Q: What does r2SCAN+rVV10 give for R3m MoS2(0001) on Fm-3m ScN(100)?
A: The ideal work of separation is 0.52 J m-2, the shortest interfacial contact distance is 3.03 angstrom and the interfacial dipole is 0.67 eV.

Task: estimate the r2SCAN+rVV10 result for Ca2Co (space group #12).
Answer: volume scaling exponent of the magnetic moment 0.65 and K 19.9 GPa

Q: What does r2SCAN give for LaMo2SbO9 (space group #15)?
A: The pressure derivative of the band gap is -35.0 meV/GPa, the calculated derivative of the band gap with respect to ln V is 1.45 eV, the calculated dE_g^dir/d ln V is 1.37 eV and the K is 41.4 GPa.

Q: What does r2SCAN+rVV10 give for an electron trapped by its own lattice distortion in Rb2AgAs3Se6 (space group #14) (remark: no self-trapped carrier was found)?
A: The trapping energy E_trap is 0.00 eV.